Task: estimate the r2SCAN result for Y3Ga3Si (Imm2).
Answer: volume of the unit cell (14 atoms) 308.8 Å³

Q: What does r2SCAN give for monoclinic chromium diphosphide (CrP2) (C2/c)?
A: The volume of the unit cell (12 atoms) is 182.4 Å³.

Q: What does r2SCAN give for cubic Sc4AuAl12 (Im-3m)?
A: The volume of the unit cell (34 atoms) is 596.4 Å³.

Q: What does HSE06 give for monoclinic CaBeVN3 (P2_1)?
A: The volume of the unit cell (Z = 2) is 134.3 Å³.

Task: estimate the r2SCAN result for trigonal Cs3GdSb2O6 (P-3m1).
Answer: volume of the unit cell (12 atoms) 271.0 Å³ and volume per atom 22.58 Å³

Task: estimate the r2SCAN result for rhombohedral ordered Ta0.4Nb0.6P (R-3m).
Answer: volume of the unit cell (hexagonal axes) 488.7 Å³ and number of atoms in the cell 30

Q: What does PBEsol give for chalcopyrite ZnSiAs2 (I-42d)?
A: The volume of the unit cell (16 atoms) is 340.7 Å³.

Task: estimate the MACE-MPA-0 (machine-learned potential) result for monoclinic ZrScFe7 (Cm).
Answer: volume of the unit cell (18 atoms) 250.1 Å³ and volume per atom 13.89 Å³